{"compound": "cobalt(II) sulfate", "space_group": "Cmcm, no. 63", "method": "r2SCAN+U", "mean phonon frequency (Co) [cm-1]": 193, "mean phonon frequency (S) [cm-1]": 688, "mean phonon frequency (O) [cm-1]": 525}
{"compound": "Bi₄Cu₃La₃", "space_group": "I4̄3d, no. 220", "method": "r2SCAN+rVV10", "mean phonon frequency (La) [cm-1]": 103, "mean phonon frequency (Cu) [cm-1]": 129, "mean phonon frequency (Bi) [cm-1]": 87}
{"compound": "B2AsP", "space_group": "I-42d", "method": "r²SCAN", "mean phonon frequency (B) [cm-1]": 661, "mean phonon frequency (As) [cm-1]": 244, "mean phonon frequency (P) [cm-1]": 413}
{"compound": "Li₂SO₄·H₂O", "space_group": "P2₁, no. 4", "method": "r²SCAN", "mean phonon frequency (Li) [cm-1]": 418, "mean phonon frequency (H) [cm-1]": 1687, "mean phonon frequency (S) [cm-1]": 687, "mean phonon frequency (O) [cm-1]": 482}
{"compound": "Ga₃Co₂Mn", "space_group": "P4/mmm, no. 123", "method": "r²SCAN", "mean phonon frequency (Mn) [cm-1]": 173, "mean phonon frequency (Co) [cm-1]": 192, "mean phonon frequency (Ga) [cm-1]": 180}
{"compound": "BiMgO(AsO4)", "space_group": "P-1", "method": "r²SCAN", "mean phonon frequency (Bi) [cm-1]": 110, "mean phonon frequency (Mg) [cm-1]": 311, "mean phonon frequency (As) [cm-1]": 331, "mean phonon frequency (O) [cm-1]": 452}
{"compound": "copper fluoroborate", "space_group": "C2/m, no. 12", "method": "r2SCAN+rVV10", "mean phonon frequency (Cu) [cm-1]": 193, "mean phonon frequency (B) [cm-1]": 882, "mean phonon frequency (F) [cm-1]": 366}
{"compound": "CoMnSb", "space_group": "Fm3̄m, no. 225", "method": "r²SCAN", "mean phonon frequency (Mn) [cm-1]": 177, "mean phonon frequency (Co) [cm-1]": 214, "mean phonon frequency (Sb) [cm-1]": 141}